| crystal | symmetry | functional | remark | result |
|---|---|---|---|---|
| Nb2TaK3O9 | No. 38 | PBEsol | - | unit cell volume (30 atoms) 383.0 Å³ |
| SbGaN2 | No. 156 | revPBE | doubtful: it relaxed to a cell whose proportions differ from the given one's by over 8% | unit cell volume (Z = 1) 77.41 Å³; volume per atom 19.35 Å³ |
| FeMnSr2O5 | No. 69 | PBE+U | - | unit cell volume 1010 Å³; number of formula units Z 8 |
| HgMg2S3 | No. 43 | r2SCAN | - | unit cell volume (96 atoms) 2274 Å³ |